DFT results

Ni3Ag2AuIn6 (R-3) by r2SCAN meta-GGA -> unit cell volume (hexagonal axes, Z = 3) 713.4 Å³
orthorhombic CuScKO3 (Imm2, #44) by GGA-PBEsol -> unit cell volume 145.2 Å³, number of atoms in the cell 12, volume per atom 12.10 Å³
orthorhombic Bi3La3Cs2F20 (Fmm2, #42) by HSE06 hybrid DFT -> unit cell volume 1866 Å³, number of atoms in the cell 112
cubic InMnNi2 (Fm-3m, #225) by BEEF-vdW -> unit cell volume (Z = 4) 228.5 Å³
orthorhombic SnMn3 (Cmcm, #63) by r2SCAN meta-GGA -> unit cell volume 265.8 Å³, number of formula units Z 4
beta-PbO2 (P42/mnm) by r²SCAN+rVV10 -> unit cell volume 83.76 Å³, number of formula units Z 2, volume per atom 13.96 Å³
rhombohedral Tl6TeO12 (R-3, #148) by r2SCAN meta-GGA -> unit cell volume (hexagonal axes, Z = 3) 777.5 Å³
tetragonal AgNaK2O2 (P-4m2, #115) by r2SCAN meta-GGA -> unit cell volume (6 atoms) 100.5 Å³
tetragonal MgGeSi2N4 (I-4, #82) by GGA-PBE -> unit cell volume 186.3 Å³, number of formula units Z 2, volume per atom 11.64 Å³
trigonal Nb2Ta2Sr4BaO15 (P3m1, #156) by GGA-PBEsol -> unit cell volume (Z = 1) 320.9 Å³
monoclinic InSbS3 (C2/m, #12) by PBE+D3(BJ) -> unit cell volume 503.2 Å³, number of atoms in the cell 20, volume per atom 25.16 Å³
Ti4TaW3Al2 (P4mm) by GGA-PBEsol -> unit cell volume (10 atoms) 159.2 Å³